DFT results

crystalline HfN/a-Al₂O₃, with 7 O/nm² at the interface was studied in r2SCAN (remark: a learned potential made the glass), where its vacuum work function of the electrode cleaved from the insulator equals 5.042 eV. Within r2SCAN, Sc₃Ti/a-HfSiO₄ (remark: a learned potential made the glass) is found to have a vacuum work function of the electrode cleaved from the insulator of 3.000 eV and a rigid work of separation of 3.591 J/m2. Within r2SCAN, Nb₃Zr/a-ZrO₂ (remark: a learned potential made the glass) is found to have a vacuum work function of the electrode cleaved from the insulator of 3.655 eV and a rigid work of separation of 3.562 J/m2. Within r2SCAN, crystalline Ta3Zr on amorphous HfO2 with 7 O/nm² between them (remark: a learned potential made the glass) is found to have a vacuum work function of the electrode cleaved from the insulator of 4.179 eV and a rigid work of separation of 2.572 J/m2.